Experimentally, AlPO4 (P3121) has a refractive index of 1.5161 (berlinite, single crystal, at 1000 nm, in the basal plane) and a refractive index of 1.5285 (berlinite, single crystal, at 1000 nm, along c).
Q: What does DFT-r2SCAN give for berlinite (aluminum phosphate) (P3_121, no. 152)?
A: The refractive indices for light polarised (across c) is 1.521 and the refractive indices for light polarised (along c) is 1.529.